Simulation summary

r2SCAN+rVV10 run on rhombohedral RbDyS2 (0001)/orthorhombic Ta3N5 (001) stack finished: ideal work of separation = 0.257 J/m², closest atomic contact across the interface = 3.27 Å, interface dipole Δ = -1.68 eV
r2SCAN+rVV10 run on rhombohedral RbNdSe2 (10-11)/rhombohedral AlF3 (11-20) stack finished: ideal work of separation = 0.93 J/m², closest atomic contact across the interface = 2.35 Å, interface dipole Δ = -2.92 eV
r2SCAN+rVV10 run on rutile RuO2 (110)/X1-La2SiO5 (010) stack (remark: this method failed a lab check: work of separation) finished: ideal work of separation = 0.939 J/m²
r2SCAN+rVV10 run on cubic LuPd (110)/cubic CoSi2 (111) stack finished: ideal work of separation = 3.21 J/m², closest atomic contact across the interface = 2.44 Å, contact potential Vc = -1.64 eV